{"formula": "Nb6MnGa2", "sg": "P-62m", "xc": "DFT (r2SCAN)", "magnetic moment [Bohr magnetons per atom]": 0.07}
{"formula": "Cu11Mg2BeInSn5Te20", "sg": "I-4", "xc": "r²SCAN+rVV10", "total density of states (TDOS) at E_F [per eV per atom]": 0.02}
{"formula": "Hf2Cu4ZnAl", "sg": "P-3m1", "xc": "DFT (r2SCAN)", "main component V_zz of the EFG tensor at Hf [×10²¹ V/m²]": -9.82, "(V_xx − V_yy)/V_zz at the Hf site": 0.00, "Hf NQCC (absolute value) [MHz]": 800, "highest Hf NQR frequency [MHz]": 171, "main component V_zz of the EFG tensor at Zn [×10²¹ V/m²]": 9.92, "(V_xx − V_yy)/V_zz at the Zn site": 0.00}
{"formula": "C4H12Co2N2O8P2", "sg": "P-1", "xc": "r²SCAN+U+rVV10", "magnetic moment [Bohr magnetons per atom]": 0.00}
{"formula": "RbNaInBr3", "sg": "P21/m", "xc": "r²SCAN+rVV10", "m_e* (DOS) [mₑ]": 1.3, "effective density of states in the conduction band at 300 K [cm^-3]": 3.6e+19, "spacing of the two lowest CBs [eV]": 0.22, "m_h* [mₑ]": 13, "valence-band density-of-states effective mass [mₑ]": 11, "hole effective density of states (Nv) at 300 K [cm^-3]": 9.4e+20}
{"formula": "LaBi2O4I", "sg": "P4/mmm", "case": "at T = 300 K", "xc": "DFT (r2SCAN)", "lattice thermal conductivity along the a axis within a single 100 nm grain [W/(m·K)]": 5.3, "lattice thermal conductivity κ_L of an individual 100 nm crystallite along the b axis [W/(m·K)]": 5.3, "lattice thermal conductivity along the c axis within a single 100 nm grain [W/(m·K)]": 0.74}
{"formula": "Sc12FeAl3", "sg": "Cmmm", "xc": "DFT (r2SCAN)", "average Bader charge of Sc [e]": 0.94, "average Bader charge of Fe [e]": -2.64, "average Bader charge of Al [e]": -2.35}
{"formula": "ErBi2O4Br", "sg": "P4/mmm", "case": "at 300 K", "xc": "DFT (r2SCAN)", "lattice thermal conductivity along the a axis within a single 100 nm grain [W/(m·K)]": 6.6, "lattice thermal conductivity κ_L of an individual 100 nm crystallite along the b axis [W/(m·K)]": 6.6, "lattice thermal conductivity along the c axis within a single 100 nm grain [W/(m·K)]": 0.84}
{"formula": "HfZrTiPd4As4", "sg": "Pm", "case": "holes in the valence band", "xc": "r²SCAN + SOC", "remark": "The undoped crystal's own electrons and holes change the coefficient by 10 μV/K or more up to 10²⁰ per cm³ at 300 K, up to 10²¹ at 600 K and up to 10²¹ at 900 K, and the second set's often at heavier doping and lower temperature too. Those values hang on the overlap, and on giving electrons and holes the same relaxation time. r2SCAN can close a real gap. HSE06 gives these bands no gap", "(PF/τ)_max (300 K) [×10¹⁰ W/(m K² s)]": 4.4, "(PF/τ)_max (600 K) [×10¹⁰ W/(m K² s)]": 7.5, "(PF/τ)_max (900 K) [×10¹⁰ W/(m K² s)]": 9.8}
{"formula": "RaSrBiI", "sg": "R3m", "xc": "r²SCAN+rVV10", "main component V_zz of the EFG tensor at Bi [×10²¹ V/m²]": 11.9, "(V_xx − V_yy)/V_zz at the Bi site": 0.00, "Bi NQCC (absolute value) [MHz]": 121, "highest Bi NQR frequency [MHz]": 20.2, "main component V_zz of the EFG tensor at I [×10²¹ V/m²]": -5.83, "(V_xx − V_yy)/V_zz at the I site": 0.00}
{"formula": "CsBaVO4", "sg": "P212121", "case": "temperature: 300", "xc": "DFT (r2SCAN)", "phonon thermal conductivity along the c axis at 300 K from r2SCAN Boltzmann transport calculations [W/(m·K)]": 0.81}
{"formula": "Sr2AgHgCdV3O12", "sg": "Ibca", "xc": "DFT (r2SCAN)", "magnetic moment [Bohr magnetons per atom]": 0.00}
{"formula": "Sc2RuPt", "sg": "P4/mmm", "xc": "DFT (r2SCAN)", "Ru NQCC (absolute value) [MHz]": 43.5, "highest Ru NQR frequency [MHz]": 13.0}
{"formula": "ZnTe", "sg": "F-43m", "case": "vacant Zn site", "xc": "r²SCAN+rVV10 with HSE06 band edges", "remark": "further charges may be stable", "trap level E_t − E_v (2-/-) [eV]": 0.66, "trap depth E_c − E_t (2-/-) [eV]": 1.66}
{"formula": "tetragonal MnAl(201) on top of orthorhombic BaSiN2(010)", "xc": "r²SCAN+rVV10", "shortest interfacial contact distance [Å]": 2.08, "interfacial dipole shift [eV]": 4.33}
{"formula": "ilmenite-type TiSnO3", "case": "at T = 300 K", "xc": "r²SCAN+rVV10", "cubic-to-harmonic force ratio in percent at classical thermal displacements": 16, "percentage share of four-phonon interactions in the scattering of heat-conducting phonons": 6, "coherence contribution to lattice thermal conductivity in percent": 3}
{"formula": "Mg2ZrZn6", "sg": "P6/mmm", "xc": "DFT (r2SCAN)", "bulk modulus [GPa]": 79}
{"formula": "ScNbO4", "sg": "Pnc2", "case": "interstitial O", "xc": "hybrid DFT (HSE06)", "trap level E_t − E_v (2+/3+) [eV]": 0.27, "trap depth E_c − E_t (2+/3+) [eV]": 4.65, "trap level E_t − E_v (0/2+) [eV]": 1.26, "trap depth E_c − E_t (0/2+) [eV]": 3.65, "trap level E_t − E_v (2-/0) [eV]": 2.61, "trap depth E_c − E_t (2-/0) [eV]": 2.31}
{"formula": "Mg4RhPtAgCd", "sg": "P4/mmm", "xc": "DFT (r2SCAN)", "bulk modulus [GPa]": 94}
{"formula": "m-HfO2", "case": "Y on the Hf site adjacent to N on the O site", "xc": "hybrid DFT (HSE06)", "remark": "the host may rearrange around N_O–Y_Hf(+5); N_O–Y_Hf(+5) may not be converged", "trap level E_t − E_v (4+/5+) [eV]": 0.42, "trap depth E_c − E_t (4+/5+) [eV]": 5.27}
{"formula": "ZnSnCl6", "sg": "P312", "xc": "DFT (PBEsol)", "remark": "doubtful", "static dielectric constant ε_0": 18.3}
{"formula": "FrVTe2", "sg": "C2/c", "xc": "r²SCAN+rVV10", "main component V_zz of the EFG tensor at Te [×10²¹ V/m²]": -4.10, "(V_xx − V_yy)/V_zz at the Te site": 0.77}
{"formula": "ZrSnGeO6", "sg": "P321", "xc": "r²SCAN+U+rVV10", "formation enthalpy [eV/atom]": -2.57}
{"formula": "AgBSe2", "sg": "P-1", "xc": "HSE06 + SOC", "σ/τ at zero doping and T = 900 K [×10¹⁸ per Ω m s]": 0.00023}